Task: estimate the r²SCAN result for Ba2ZnAs2 [Ibam].
Answer: net moment per formula unit 0.00 μB